Calculated properties

orthorhombic NbTi2N3 [Immm] by DFT (r2SCAN) => bulk resistivity times mean free path along the axis where the product is largest 9.31 ×10⁻¹⁶ Ω m²
rhombohedral MgPdF6(0001)/SiO2(101) [I-42d] interface by r²SCAN+rVV10 => work of separation W_sep 0.340 J m⁻², shortest nearest-neighbour distance across the interface 1.58 Å
RbBiO2 [C2/c] by DFT (r2SCAN) => effective mass of electrons 0.79 mₑ
tetragonal W4Ta5B2 [P4/mbm] by DFT (r2SCAN) => V/N 14.9 A^3/atom
tetragonal AlIr4 [I4/m] by DFT (r2SCAN) => width of the hyperbolic region 0.00 eV, absorptive part ε2 of the interband dielectric function averaged from 800 to 2500 nm 60
HfZrIrPd [F-43m] by DFT (r2SCAN) => Hf 5d projected DOS at the Fermi level (states/eV per Hf atom) 0.77, Zr 4d projected DOS at the Fermi level (states/eV per Zr atom) 0.96, Ir 5d projected DOS at the Fermi level (states/eV per Ir atom) 0.54, Pd 4d projected DOS at the Fermi level (states/eV per Pd atom) 0.30
tetragonal Pd4S(100) contact to monoclinic AlGa3N4(010) [wurtzite (11-20)] by r²SCAN+rVV10 with HSE06 band edges (remark: this method failed a lab check: a barrier's change between two metals on one substrate) => ΦBn 2.13 eV, ΦBp 1.60 eV
tetragonal ZnCdS2 [P-4m2], Zn_{Cd}, Δμ at the growth limit of lowest defect ΔHf by r²SCAN with HSE06 band edges => defect formation energy ΔHD,q (q = +2, EF = EV) 0.74 eV, defect formation energy ΔHD,q (q = 0, EF = EV) 0.00 eV